Simulation summary

- Li₂NbO₆Ta (R3): r2SCAN meta-GGA (remark: signs depend on the cell's orientation) electro-optic coefficient r33 26.8 pm/V, electro-optic coefficient r51 14.5 pm/V, electro-optic coefficient r13 8.76 pm/V, electro-optic coefficient r22 3.90 pm/V, electro-optic coefficient r11 -0.56 pm/V, electro-optic coefficient r41 0.01 pm/V
- Bi₂CaO₆Pd (R3): r2SCAN meta-GGA (remark: signs depend on the cell's orientation) electro-optic coefficient r51 -9.77 pm/V, electro-optic coefficient r11 -8.39 pm/V, electro-optic coefficient r13 -7.22 pm/V, electro-optic coefficient r41 -6.79 pm/V, electro-optic coefficient r33 -6.20 pm/V, electro-optic coefficient r22 -3.54 pm/V
- MgBeSe2 (Cm): r2SCAN meta-GGA (remark: signs depend on the cell's orientation) electro-optic coefficient r42 -0.69 pm/V, electro-optic coefficient r23 -0.55 pm/V, electro-optic coefficient r11 0.30 pm/V, electro-optic coefficient r62 -0.27 pm/V, electro-optic coefficient r33 -0.23 pm/V, electro-optic coefficient r13 -0.09 pm/V
- Au₃La₃Sb₄ (I4̄3d): r2SCAN and r2SCAN+rVV10 (remark: signs depend on the cell's orientation) electro-optic coefficient r41 -0.32 pm/V
- F₄GeMg (C2): r2SCAN and r2SCAN+rVV10 (remark: signs depend on the cell's orientation) electro-optic coefficient r32 -0.32 pm/V, electro-optic coefficient r63 -0.15 pm/V
- Mo₂S₃Se (P6̄m2): r2SCAN and r2SCAN+rVV10 (remark: signs depend on the cell's orientation) electro-optic coefficient r22 -0.06 pm/V
- Mg₂N₄WZn (I4̄2m): r2SCAN meta-GGA (remark: signs depend on the cell's orientation) electro-optic coefficient r41 1.47 pm/V, electro-optic coefficient r63 0.99 pm/V
- MoSTe (R3m): r2SCAN and r2SCAN+rVV10 (remark: signs depend on the cell's orientation) electro-optic coefficient r33 -7.41 pm/V, electro-optic coefficient r13 -0.18 pm/V, electro-optic coefficient r51 -0.10 pm/V, electro-optic coefficient r22 0.04 pm/V
- Ag3TaSe3S (R3m): r2SCAN and r2SCAN+rVV10 (remark: signs depend on the cell's orientation) electro-optic coefficient r22 -0.45 pm/V, electro-optic coefficient r33 0.37 pm/V, electro-optic coefficient r13 0.16 pm/V, electro-optic coefficient r51 -0.04 pm/V
- GaLa₃O₆ (Cmc2₁): r2SCAN meta-GGA (remark: signs depend on the cell's orientation) electro-optic coefficient r51 -1.75 pm/V, electro-optic coefficient r13 -1.63 pm/V, electro-optic coefficient r23 -1.60 pm/V, electro-optic coefficient r33 1.54 pm/V, electro-optic coefficient r42 -0.84 pm/V
- Cd2SeS (P-4m2): r2SCAN and r2SCAN+rVV10 (remark: signs depend on the cell's orientation) electro-optic coefficient r51 -3.45 pm/V, electro-optic coefficient r13 -3.43 pm/V
- OSeZn₂ (I4̄2d): r2SCAN meta-GGA (remark: signs depend on the cell's orientation) electro-optic coefficient r41 -1.23 pm/V, electro-optic coefficient r63 -1.04 pm/V
- BaO₁₂Sr₃Zr₄ (Pm): r2SCAN meta-GGA (remark: signs depend on the cell's orientation) electro-optic coefficient r21 -0.23 pm/V, electro-optic coefficient r23 0.23 pm/V, electro-optic coefficient r53 -0.23 pm/V, electro-optic coefficient r13 -0.09 pm/V
- AsNbO₆Sr (P312): r2SCAN meta-GGA (remark: signs depend on the cell's orientation) electro-optic coefficient r22 -4.96 pm/V, electro-optic coefficient r41 -0.48 pm/V
- MgHg2S3 (Imm2): r2SCAN and r2SCAN+rVV10 (remark: signs depend on the cell's orientation) electro-optic coefficient r51 10.8 pm/V, electro-optic coefficient r13 8.78 pm/V, electro-optic coefficient r42 -7.94 pm/V, electro-optic coefficient r23 -7.00 pm/V, electro-optic coefficient r33 -0.10 pm/V
- Ba₂GaS₅Sc (Cmc2₁): r2SCAN and r2SCAN+rVV10 (remark: signs depend on the cell's orientation) electro-optic coefficient r42 -1.65 pm/V, electro-optic coefficient r23 -1.60 pm/V, electro-optic coefficient r13 1.41 pm/V, electro-optic coefficient r33 -1.24 pm/V, electro-optic coefficient r51 1.19 pm/V